Simulation summary

## BaTiO3 (Pnma)
r2SCAN results
magnetic moment: 0.00 μB/formula unit

## CuPt2Se4 (P2/m)
r2SCAN+rVV10 results
net magnetic moment: 0.00 μB/formula unit